Compound; Space group; Method; Result
Ca3YCo8P8; P4/mmm; r²SCAN; "n(Y 4d) per atom summed over filled states 2.3; n(Co 3d) per atom summed over filled states 8.0; normalized first moment of the occupied Co 3d projected density of states about EF -2.24 eV; n(P 3p) per atom summed over filled states 3.9; normalized first moment of the occupied P 3p projected density of states about EF -4.92 eV"
BaPd2Sn2; P21/m; r²SCAN; "n(Sn 5p) per atom summed over filled states 2.9; normalized first moment of the occupied Sn 5p projected density of states about EF -2.56 eV"
Ca3Rh2P2; Pbcm; r²SCAN; "n(Rh 4d) per atom summed over filled states 8.7; normalized first moment of the occupied Rh 4d projected density of states about EF -2.79 eV; n(P 3p) per atom summed over filled states 4.3; normalized first moment of the occupied P 3p projected density of states about EF -3.77 eV"
Sr2MgBiSb; Cmc21; r2SCAN+rVV10; "n(Bi 6s) per atom summed over filled states 1.8; barycentre of the filled part of the Bi 6s band referenced to the valence band edge Ev -10.15 eV; n(Bi 6p) per atom summed over filled states 4.9; barycentre of the filled part of the Bi 6p band referenced to the valence band edge Ev -1.46 eV; n(Sb 5s) per atom summed over filled states 1.8; barycentre of the filled part of the Sb 5s band referenced to the valence band edge Ev -8.57 eV"
Rb4H2ClF; P2/m; r2SCAN+rVV10; "n(Rb 4p) per atom summed over filled states 6.0; barycentre of the filled part of the Rb 4p band referenced to the valence band edge Ev -10.43 eV; n(H 1s) per atom summed over filled states 1.6; barycentre of the filled part of the H 1s band referenced to the valence band edge Ev -0.37 eV; n(Cl 3p) per atom summed over filled states 5.8; barycentre of the filled part of the Cl 3p band referenced to the valence band edge Ev -2.81 eV"
C14H20Se4; P21/c; r2SCAN+rVV10; "n(C 2p) per atom summed over filled states 3.2; n(H 1s) per atom summed over filled states 0.7; barycentre of the filled part of the H 1s band referenced to the valence band edge Ev -5.72 eV; n(Se 4p) per atom summed over filled states 4.0; barycentre of the filled part of the Se 4p band referenced to the valence band edge Ev -3.34 eV"
NbTe3O9; Cc; r²SCAN; "n(Nb 4d) per atom summed over filled states 2.5; barycentre of the filled part of the Nb 4d band referenced to the valence band edge Ev -4.52 eV; n(Te 5s) per atom summed over filled states 1.3; barycentre of the filled part of the Te 5s band referenced to the valence band edge Ev -8.82 eV; n(Te 5p) per atom summed over filled states 1.8; barycentre of the filled part of the Te 5p band referenced to the valence band edge Ev -5.22 eV"
Pd6AgAu; C2/m; r²SCAN; "n(Pd 4d) per atom summed over filled states 9.3; normalized first moment of the occupied Pd 4d projected density of states about EF -2.25 eV; n(Ag 4d) per atom summed over filled states 9.8; normalized first moment of the occupied Ag 4d projected density of states about EF -4.13 eV; n(Au 5d) per atom summed over filled states 9.7; normalized first moment of the occupied Au 5d projected density of states about EF -3.97 eV"
Ca2In3Sn; Pmm2; r²SCAN; "n(In 5s) per atom summed over filled states 1.3; normalized first moment of the occupied In 5s projected density of states about EF -5.75 eV; n(In 5p) per atom summed over filled states 2.4; normalized first moment of the occupied In 5p projected density of states about EF -2.80 eV; n(Sn 5s) per atom summed over filled states 1.5; normalized first moment of the occupied Sn 5s projected density of states about EF -7.43 eV"
Ca2CeTaN4; P2/m; r²SCAN; "n(Ce 5d) per atom summed over filled states 1.7; normalized first moment of the occupied Ce 5d projected density of states about EF -4.05 eV; n(Ce 4f) per atom summed over filled states 1.0; normalized first moment of the occupied Ce 4f projected density of states about EF -1.75 eV; n(Ta 5d) per atom summed over filled states 2.8; normalized first moment of the occupied Ta 5d projected density of states about EF -4.39 eV"
ordered FrBr0.375Cl0.625; R-3m; r2SCAN+rVV10; "n(Br 4p) per atom summed over filled states 5.8; barycentre of the filled part of the Br 4p band referenced to the valence band edge Ev -0.18 eV; n(Cl 3p) per atom summed over filled states 5.8; barycentre of the filled part of the Cl 3p band referenced to the valence band edge Ev -0.56 eV"
CsAgGeF6; P312; r²SCAN; "n(Cs 5p) per atom summed over filled states 6.0; barycentre of the filled part of the Cs 5p band referenced to the valence band edge Ev -6.14 eV; n(Ag 4d) per atom summed over filled states 10; barycentre of the filled part of the Ag 4d band referenced to the valence band edge Ev -0.51 eV; n(Ge 4s) per atom summed over filled states 0.5; barycentre of the filled part of the Ge 4s band referenced to the valence band edge Ev -8.56 eV"
C13H18N2O7; P1; r2SCAN+rVV10; "n(N 2p) per atom summed over filled states 3.6; barycentre of the filled part of the N 2p band referenced to the valence band edge Ev -6.01 eV"
CaMgCu; P-62m; r²SCAN; "n(Cu 3d) per atom summed over filled states 9.9; normalized first moment of the occupied Cu 3d projected density of states about EF -2.98 eV"
Sc11Fe4Ga9; Cmmm; r²SCAN; "n(Ga 4p) per atom summed over filled states 2.5; normalized first moment of the occupied Ga 4p projected density of states about EF -2.40 eV"
Ca3Pt4Sn4; I-43m; r²SCAN; "n(Pt 5d) per atom summed over filled states 9.2; normalized first moment of the occupied Pt 5d projected density of states about EF -3.66 eV; n(Sn 5s) per atom summed over filled states 1.6; normalized first moment of the occupied Sn 5s projected density of states about EF -8.02 eV; n(Sn 5p) per atom summed over filled states 3.2; normalized first moment of the occupied Sn 5p projected density of states about EF -3.26 eV"